Calculated properties

When Ta5Mn4Fe (P4/mmm) is calculated with HSE06, the magnetic moment is 1.11 μB/formula unit. When CsYZnTe3 (Cmcm) is calculated with r2SCAN+rVV10, the magnetic moment is 0.00 μB/formula unit. When Zr4CN3 (Cmmm) is calculated with r2SCAN, the magnetic moment is 0.00 μB/formula unit. We ran PBE on HfAsH (P63/mmc) and found that its magnetic moment is 0.00 μB/formula unit. We ran r2SCAN on MgHgSe2 (I-42d) and found that its magnetic moment is 0.00 μB/formula unit. When MgGa2GeN4 (I-42m) is calculated with r2SCAN, the magnetic moment is 0.00 μB/formula unit. We ran rev-vdW-DF2 on ScFeCo2C (P4/mmm) (remark: other calculations of this phase find no net moment) and found that its magnetic moment is 1.01 μB/formula unit. When CuMnIrS4 (Imma) is calculated with r2SCAN, the magnetic moment is 3.03 μB/formula unit. When Fe15O16 (P1) is calculated with r2SCAN+U, the magnetic moment is 4.00 μB/formula unit. When Li2Ni3F8 (Pmna) is calculated with r2SCAN+U (remark: the magnetic order is undecided), the magnetic moment is 0.00 μB/formula unit. When Th3Pt5H (P-62m) is calculated with PBEsol, the magnetic moment is 0.00 μB/formula unit. We ran rev-vdW-DF2 on SnGeF4 (C2) and found that its magnetic moment is 0.00 μB/formula unit.